Simulation summary

monoclinic Ni3Pt2Ga2 (space group C2/m) by DFT (r2SCAN) → Fermi-level density of states g(EF) in the presence of SOC 0.64 per eV per atom
Hf3Zr2Rh3 (space group Immm) by DFT (r2SCAN) → Fermi-level density of states g(EF) in the presence of SOC 0.56 per eV per atom, E_coh with spin-orbit coupling 6.30 eV atom⁻¹
orthorhombic HfTe3 (space group Cmcm) by r2SCAN+rVV10 → Fermi-level density of states g(EF) in the presence of SOC 0.29 per eV per atom
ThAsS (space group P4/nmm) by DFT (r2SCAN) → Fermi-level density of states g(EF) in the presence of SOC 0.34 per eV per atom